Computed values

orthorhombic CaInSnBi in Pmmm by r2SCAN+rVV10 → conventional cell volume 110.1 Å³, number of formula units Z 1
hexagonal Ti6PtAl2 in P-62m by MACE-MPA-0 (machine-learned potential) → volume of the conventional unit cell (Z = 1) 152.2 Å³